Simulation summary

With DFT-r2SCAN, we obtain for AsO6RbRu (P312, no. 149) an O-site V_zz of 8.16 ×10²¹ V/m², an asymmetry parameter of the electric field gradient at O of 0.68, an O quadrupolar coupling constant C_Q (absolute value) of 5.05 MHz and a maximum oxygen nuclear quadrupole resonance (NQR) frequency of 1.41 MHz.
Calculations on Ga2MgSeTe3 (P1, no. 1) with r²SCAN+rVV10 yield a shear modulus of elasticity of 18.0 GPa, a modulus of elasticity of 45.9 GPa, a Poisson ratio (ν) of 0.27, a mass per unit volume of 4.91 g cm⁻³, an inverse volume compressibility of 33.3 GPa and an elastic anisotropy (universal index) of 1.3.
Calculations on Cu5PdSi2 (Immm, no. 71) with DFT-r2SCAN yield a bulk modulus of 163 GPa.
Calculations on rhombohedral silver antimony telluride with HSE06+SOC yield a S (undoped, 300 K) of 25 uV/K, a S (undoped, 600 K) of 27 uV/K and a S (undoped, 900 K) of 19 uV/K.
Calculations on Gd_Sr in Mg2N2Sr (P-3m1, no. 164) with r²SCAN with HSE06 band edges (remark: further charges may be stable) yield a number of unpaired electrons outside 4f shells in charge state +1 of 0.00 and a number of unpaired electrons outside 4f shells in charge state 0 of 1.
Calculations on Al4BaO7 (Pmn2_1, no. 31) with DFT-r2SCAN (remark: signs depend on the cell's orientation) yield a second-harmonic generation coefficient d32 of 0.15 pm/V.
With DFT-r2SCAN, we obtain for Ca3Ge2PtSn3 (P-62m, no. 189) a ρλ product along the least favorable axis of 31.2 ×10⁻¹⁶ Ω m².
Calculations on TiVS3Se (Pm) with r²SCAN+rVV10 yield a bulk modulus of 40 GPa.
With HSE06 with spin-orbit coupling, we obtain for Cd2HgMgSe4 (I-42m, no. 121) an overall weight of one spin axis in the VB-edge spin texture with the HSE06 hybrid functional of 50 %, a CB-edge spin splitting Δ_c from HSE06 of 0.000 meV, a coefficient of the k-linear term in the conduction-band-edge spin splitting calculated with HSE06 of 0.02 eV Å, a relative weight of the Rashba component in the HSE06 conduction-band-edge spin texture of 0.00 %, a valley splitting Δ_v of the valence band edge at the HSE06 level of 0.000 meV and an E_g^dir − E_g (HSE06+SOC) of 0.00 eV.
Calculations on Pt3Sc (P6_3/mmc, no. 194) with DFT-r2SCAN yield a free-carrier plasma energy without interband screening of 4.06 eV, a minimum unscreened ħω_p over polarizations of 3.80 eV, a lowest volume plasmon energy E_p of 11.95 eV, an α_s (opaque sample) of 42 %, a T_vis of a 10 nm film of 15 % and a bandwidth of hyperbolic dispersion of 0.00 eV.
With TASK, we obtain for AsO6SbSr (P-31c, no. 163) (remark: doubtful) a hole eff. mass (directional harmonic avg.) of 4.945 m0.
With DFT-HSE06, we obtain for Cs3FeO4 (I4/mmm, no. 139) a maximum atom-resolved spin moment of 3.182 μ_B.
With DFT-PBEsol, we obtain for MoTa3W4 (Pmm2, no. 25) a lowest optical phonon frequency at Γ (imaginary shown as negative) of 97.47 cm⁻¹, a λ_ep of 0.572 and an electron mean free path at 300 K of 3.475 nm.
Calculations on Ga3PtY4 (Pmm2, no. 25) with DFT-r2SCAN (remark: metallic, and in good metals electrons carry most of the heat) yield a bulk modulus divided by modulus of rigidity of 2.45, a v_l of 4.24 km s⁻¹, a transverse sound velocity of 2.18 km s⁻¹, an average speed of sound of 2.44 km s⁻¹, a θ_D of 254 K and a lower limit of lattice thermal conductivity of 0.58 W/m·K.
Calculations on HfMoSi2C4 (P3m1) (-1% biaxial strain in the (0001) plane) with DFT-PBEsol yield a strain energy of 3.069 meV per atom and an average of the two in-plane principal stresses (tension taken as positive) of -3.968 GPa.
With DFT-r2SCAN, we obtain for Sr2CuRhO6 (I4/m) (at 300 K) (remark: metallic, and in good metals electrons carry most of the heat; the lattice part leaves out scattering by electrons, so may be too high) a lattice component of thermal conductivity (κ_l) of 2.3 W/m·K, a κ_L (isotopically pure) of 2.3 W/m·K, a κ_L at 100 nm grain size of 2.0 W/m·K, a thermal diffusivity due to phonons of 0.80 mm²/s, an isochoric volumetric heat capacity of 2.89 MJ/(m³ K) and a heat-capacity-weighted relative anharmonic linewidth (% of phonon frequency) of 5.0.
With DFT-r2SCAN, we obtain for Ca2Cu2HfS5 (C2/m, no. 12) (300 K) a lattice component of thermal conductivity (κ_l) of 1.7 W/m·K, a κ_L (isotopically pure) of 1.7 W/m·K, a κ_L at 100 nm grain size of 1.4 W/m·K, a thermal diffusivity due to phonons of 0.86 mm²/s, an isochoric volumetric heat capacity of 1.98 MJ/(m³ K) and a heat-capacity-weighted relative anharmonic linewidth (% of phonon frequency) of 4.7.
Calculations on S_Se in CdCu2GeS2Se2 (C2, no. 5) (under the most favorable growth conditions for the defect) with r²SCAN with HSE06 band edges yield a formation energy for E_F in the middle of the band gap of 0.05 eV.
With r²SCAN+rVV10, we obtain for Se2Ta3 (Aem2, no. 39) an elastic constant C11 of 263 GPa, an elastic constant C12 of 52.6 GPa, an elastic constant C13 of 79.8 GPa, an elastic constant C22 of 118 GPa, an elastic constant C23 of 50.8 GPa and an elastic constant C33 of 221 GPa.
Calculations on CoPt2 (I4/mmm, no. 139) (under biaxial strain of +1% in the (001) plane) with DFT-PBEsol (remark: doubtful) yield a strain energy of 3.422 meV per atom.
Calculations on the (11-20) surface of Mn2AuC (R-3m) (7.2 Å film) with WC yield a work function of 4.08 eV.
Calculations on AlBe3H9 (Cc, no. 9) with DFT-r2SCAN yield a calculated bandgap energy of 4.64 eV.
With r²SCAN+SOC, we obtain for holes in W2MoSe4S2 (P3m1) (remark: The undoped crystal's own electrons and holes change the coefficient by 10 μV/K or more up to 10¹⁸ per cm³ at 600 K and up to 10¹⁹ at 900 K, and the second set's often at heavier doping and lower temperature too. Those values, of which some even have their sign reversed, hang on the gap, and on giving electrons and holes the same relaxation time. r2SCAN usually makes a gap too narrow. HSE06 gives these bands a gap of 0.84 eV) a Seebeck coefficient α for a doping density of 1e+18/cm³ at 900 K of -20 uV/K, a Seebeck coefficient α for a doping density of 1e+19/cm³ at 900 K of 352 uV/K, a Seebeck coefficient α for a doping density of 1e+20/cm³ at 900 K of 226 uV/K and a Seebeck coefficient α for a doping density of 1e+21/cm³ at 900 K of 101 uV/K.
Calculations on W3VSe3Te5 (P3m1) with BEEF-vdW yield a DOS within ~0.4 eV of E_F of 0.163 states/eV per atom, a DOS spin polarization near E_F of -24.18 % and a maximum atom-resolved spin moment of 0.904 μ_B.